With rev-vdW-DF2, we obtain for Bi₂In₂Sb₂Te₉ (space group No. 12) a volume of the conventional unit cell of 984.6 Å³ and a number of atoms in the cell of 30.
With DFT-LDA, we obtain for NbSbS₂ (space group No. 187) a volume of the conventional unit cell of 79.84 Å³ and a number of atoms in the cell of 4.
Calculations on Ba₆ZrSe₈ (space group No. 225) with optB88-vdW yield a volume of the conventional unit cell of 2254 Å³ and a number of formula units Z of 4.
Calculations on β-MoSi2 (space group P6222) with PET-MAD-S 1.6 (machine-learned potential) yield a volume of the conventional unit cell (Z = 3) of 119.1 Å³.